Formula & Space group & Method & (1/ρ)(dρ/dT) at room temperature [% per K] & Resistivity ρ at T = 77 K [micro-ohm cm] & Electrical resistivity ρ at room temperature of a 8 nm wire oriented along the most favourable of the three axes [micro-ohm cm] & Current-weighted MFP at room temperature [nm] & Drude lifetime τ$_{D}$ at room temperature [fs] & Electronic part of the thermal conductivity at room temperature derived from the electrical resistivity via the W–F law [W m-1 K-1] \\
\hline
LaPtSi$_{2}$ & Cmcm & PBEsol with spin–orbit coupling & 0.38 & 3.2 & 32 & 8.1 & 12 & 31 \\
CaIrSn2 & Cmcm & PBEsol with spin–orbit coupling & 0.35 & 5.0 & 33 & 8.3 & 13 & 27 \\
LaCoNiAs$_{2}$ & P4/nmm & DFT-r2SCAN & 0.35 & 6.8 & 41 & 4.8 & 8.9 & 20 \\
Ir$_{5}$Sn$_{7}$ & I4mm & PBEsol with spin–orbit coupling & 0.35 & 20 & 120 & 3.2 & 8.4 & 7.2 \\